DFT results

We ran MS-PBEl on Ni2In-type InCu2 and found that its volume of the unit cell is 88.96 Å³ and its number of formula units Z is 2. We ran r2SCAN on PdZr2Ge (P4/mmm) and found that its volume of the unit cell is 73.48 Å³, its number of formula units Z is 1 and its volume per atom is 18.37 Å³. When MnSmSrO4 (I4mm) is calculated with r2SCAN+U, the volume of the unit cell (Z = 2) is 181.6 Å³. When ilmenite-type TiZnO3 is calculated with PBE0, the volume of the unit cell (hexagonal axes) is 309.0 Å³ and the number of atoms in the cell is 30. We ran rev-vdW-DF2 on SnZrHfSe6 (P3m1) and found that its volume of the unit cell is 229.5 Å³ and its number of formula units Z is 1. We ran PBEsol on Sn2ZnMgTe4 (Fmm2) and found that its volume of the unit cell is 1184 Å³ and its number of formula units Z is 4. We ran r2SCAN+rVV10 on La3MoAs5 (P21/m) and found that its volume of the unit cell is 447.8 Å³, its number of atoms in the cell is 18 and its volume per atom is 24.88 Å³. We ran rev-vdW-DF2 on Mo3VSe8 (Imm2) and found that its volume of the unit cell (Z = 2) is 486.6 Å³.